DFT results

Crystal  Symmetry  Theory  Result
Sn4S2SeTe  Pm, No. 6  DFT (LDA)  conventional cell volume 208.5 Å³; number of formula units Z 1; volume per atom 26.06 Å³
Mo3CAs  Cmcm  N12  conventional cell volume 263.5 Å³; number of atoms in the cell 20
Al4CuAg  P3m1, No. 156  vdW-DF-C09  conventional cell volume 93.83 Å³; number of atoms in the cell 6
TiDyO3Cl  C2/m, No. 12  r²SCAN+rVV10  conventional cell volume (24 atoms) 352.1 Å³
Al6NP5  Pmm2  DFT-r2SCAN  conventional cell volume (Z = 1) 222.1 Å³; volume per atom 18.51 Å³
Rh3TeS  P4mm, No. 99  DFT-r2SCAN  conventional cell volume 86.00 Å³; number of formula units Z 1
SnHfZn2O6  R3, No. 146  MACE-MPA-0 (machine-learned potential)  conventional cell volume (hexagonal axes) 357.4 Å³; number of formula units Z 3; volume per atom 11.91 Å³
rock-salt TiN  Fm-3m  DFT-PBEsol  conventional cell volume 74.30 Å³; number of atoms in the cell 8; volume per atom 9.287 Å³
Th7Rh3  P63mc  DFT-r2SCAN  conventional cell volume (Z = 2) 545.6 Å³
GaIn3As2Sb2  Pmm2, No. 25  PET-OMat-S (machine-learned potential)  conventional cell volume 251.5 Å³; number of atoms in the cell 8
HgCs3Br5  Pnma, No. 62  r²SCAN+rVV10  conventional cell volume (Z = 4) 1438 Å³
bismuth oxytelluride  I4/mmm, No. 139  CHGNet 0.3.0 (machine-learned potential)  conventional cell volume (10 atoms) 209.7 Å³
AgC3ON3  Pbca  DFT-r2SCAN  conventional cell volume 941.4 Å³; number of atoms in the cell 64
GeSi6C7  R3m, No. 160  DFT-PBE  conventional cell volume (hexagonal axes, 42 atoms) 451.0 Å³
Ni7Yb2  R-3m, No. 166  DFT-r2SCAN  conventional cell volume (hexagonal axes, 54 atoms) 734.9 Å³
Au2Sc  I4/mmm, No. 139  DFT-PBE  conventional cell volume (Z = 2) 112.3 Å³
Be5ZnN4  R3m, No. 160  DFT-r2SCAN  conventional cell volume (hexagonal axes) 223.8 Å³; number of atoms in the cell 30
CaNaAs  Pnma, No. 62  DFT-r2SCAN  conventional cell volume 292.8 Å³; number of formula units Z 4
BaZrGe2O7  Imma  DFT-PBEsol  conventional cell volume 516.6 Å³; number of formula units Z 4
Al3GaIn2Sb6  C222, No. 21  PET-MAD-S 1.6 (machine-learned potential)  conventional cell volume 747.1 Å³; number of formula units Z 2; volume per atom 31.13 Å³
In4BP3Sb2  R3m, No. 160  DFT-PBEsol  conventional cell volume (hexagonal axes, 30 atoms) 779.2 Å³
Al7Cu5Ca  Imm2, No. 44  DFT-r2SCAN  conventional cell volume (Z = 2) 382.7 Å³
CoZnSi2As2  R3m  DFT-PBEsol  conventional cell volume (hexagonal axes, 18 atoms) 287.3 Å³
Cd6MgSe5Te2  R3m, No. 160  DFT-r2SCAN  conventional cell volume (hexagonal axes, Z = 3) 1273 Å³
LuPd2Ge2  I4/mmm  r²SCAN+rVV10  conventional cell volume (10 atoms) 175.3 Å³; volume per atom 17.53 Å³
Ga2InS4  Fd-3m, No. 227  DFT-r2SCAN  conventional cell volume (Z = 8) 1165 Å³
V2HfSrO8  P-3m1, No. 164  r²SCAN+D3(BJ)  conventional cell volume 184.8 Å³; number of formula units Z 1
half-Heusler PtMgSb  -  DFT (LDA)  conventional cell volume 240.2 Å³; number of atoms in the cell 12; volume per atom 20.02 Å³
MgTaVO6  P42nm  DFT-r2SCAN  conventional cell volume (18 atoms) 191.3 Å³
ZnBe5O6  Cm, No. 8  MACE-MPA-0 (machine-learned potential)  conventional cell volume 189.9 Å³; number of atoms in the cell 24; volume per atom 7.914 Å³
C6H18N8O6Se2  P-1, No. 2  rVV10  conventional cell volume 372.7 Å³; number of formula units Z 1
Ga3P2As  P3m1, No. 156  GFN1-xTB (tight binding)  conventional cell volume 137.7 Å³; number of formula units Z 1